DFT results

We ran r²SCAN+rVV10 on Cs3InSb2 (No. 62) and found that its conventional cell volume is 2113 Å³, its number of atoms in the cell is 48 and its volume per atom is 44.03 Å³.